Calculated properties

When HoGa (Cmcm) is calculated with r2SCAN meta-GGA, the ρ × λ (worst axis) is 29.2 ×10⁻¹⁶ Ω m² and the transport spin polarisation is 36 %. When HfZrCSb (P-6m2) is calculated with r2SCAN meta-GGA, the ρ × λ (worst axis) is 25.5 ×10⁻¹⁶ Ω m². When ordered Ga0.2Al0.8 (R-3m) is calculated with r2SCAN meta-GGA, the ρ × λ (worst axis) is 6.03 ×10⁻¹⁶ Ω m². We ran r2SCAN meta-GGA on SrRhPtSi2 (I-4m2) and found that its ρ × λ (worst axis) is 16.5 ×10⁻¹⁶ Ω m². We ran r2SCAN meta-GGA on Ba4RhGa3 (Pmm2) and found that its ρ × λ (worst axis) is 59.0 ×10⁻¹⁶ Ω m². We ran r2SCAN meta-GGA on V6Ni7 (R-3m) and found that its ρ × λ (worst axis) is 15.4 ×10⁻¹⁶ Ω m² and its transport spin polarisation is 22 %. We ran r2SCAN meta-GGA on Sc4AgZn3 (R-3m) and found that its ρ × λ (worst axis) is 13.9 ×10⁻¹⁶ Ω m². We ran r2SCAN meta-GGA on Cr3C (Pnma) and found that its ρ × λ (worst axis) is 20.6 ×10⁻¹⁶ Ω m² and its transport spin polarisation is 2 %. We ran r2SCAN meta-GGA on Zr2TaFe (P4mm) and found that its ρ × λ (worst axis) is 19.6 ×10⁻¹⁶ Ω m² and its transport spin polarisation is 3 %. We ran r2SCAN meta-GGA on Zr2In9 (P-3m1) and found that its ρ × λ (worst axis) is 19.3 ×10⁻¹⁶ Ω m². When SrLaPt2 (Amm2) is calculated with r2SCAN meta-GGA, the ρ × λ (worst axis) is 21.1 ×10⁻¹⁶ Ω m². We ran r2SCAN meta-GGA on VRh2Pt (P4/mmm) and found that its ρ × λ (worst axis) is 9.09 ×10⁻¹⁶ Ω m².